Q: What does r2SCAN meta-GGA give for Ti4SnS8(01-12) (R-3m, #166) (outermost layer 2 S, subsurface 2 Ti)?
A: The vacuum work function is 5.21 eV.

Task: estimate the DFT (PBEsol) result for Nb6WFe (Amm2, #38).
Answer: lowest zone-centre optic mode frequency (negative when imaginary) 137.7 cm⁻¹